First-principles data

We ran r²SCAN with HSE06 band edges on zirconium-site chromium (CrZr) in orthorhombic-I zirconia and found that its spectral width of the emission at room temperature (e⁻ capture, initial q = 0) is 0.69 eV. We ran hybrid DFT (HSE06) on potassium hexachloromanganate(II) (K4MnCl6) (Im-3m) and found that its calculated largest energy gap near the Fermi level is 4.642 eV, its calculated highest occupied to lowest unoccupied eigenvalue gap is 4.642 eV and its maximum spin magnetic moment on a single atom is 4.620 μB.